Computed values

Crystal  Symmetry  Theory  Y 4d orbital occupancy per atom  Centre of gravity of the occupied Y 4d states with respect to the Fermi energy [eV]  Sb 5s orbital occupancy per atom  Centre of gravity of the occupied Sb 5s states with respect to the Fermi energy [eV]  Sb 5p orbital occupancy per atom  Centre of gravity of the occupied Sb 5p states with respect to the Fermi energy [eV]
Y4SbS2  Cmcm  r²SCAN  2.2  -2.68  1.5  -9.93  3.8  -3.13